First-principles data

ScMg₃Cu₈ in P3m1 was studied in r2SCAN, where its volume of the conventional unit cell (Z = 1) equals 169.9 Å³.

Within r2SCAN, half-Heusler ScAuSn in F4̄3m is found to have a volume of the conventional unit cell (12 atoms) of 270.8 Å³ and a volume per atom of 22.56 Å³.

Within r2SCAN, BaCu₂As₂ in P4/nmm is found to have a volume of the conventional unit cell (Z = 2) of 199.1 Å³.

Within r2SCAN, Pd2AuAl in P4/mmm is found to have a volume of the conventional unit cell (Z = 1) of 60.61 Å³.

Within r2SCAN, Gd₃ScO₆ in Cmc2₁ is found to have a volume of the conventional unit cell (Z = 4) of 562.4 Å³.

SrNiH6 in R-3m was studied in r2SCAN, where its volume of the conventional unit cell (hexagonal axes) equals 224.9 Å³ and its number of formula units Z equals 3.

Ca₃Ni₄Ga₄ in I4̄3m was studied in r2SCAN, where its volume of the conventional unit cell equals 393.1 Å³ and its number of formula units Z equals 2.

Y₂HfGe₂ in P4/mbm was studied in r2SCAN, where its volume of the conventional unit cell (10 atoms) equals 226.4 Å³ and its volume per atom equals 22.64 Å³.

CrF₃ in Pnma was studied in r2SCAN+U, where its volume of the conventional unit cell (Z = 4) equals 191.2 Å³.

K3Ag2Te2Cl in R-3m was studied in r2SCAN+rVV10, where its volume of the conventional unit cell (hexagonal axes) equals 741.6 Å³ and its number of formula units Z equals 3.

Within r2SCAN+rVV10, YCoGaTe5 in C2/m is found to have a volume of the conventional unit cell (Z = 4) of 936.3 Å³.

Within revTPSS, In₄As₃P in P4̄3m is found to have a volume of the conventional unit cell (8 atoms) of 224.0 Å³.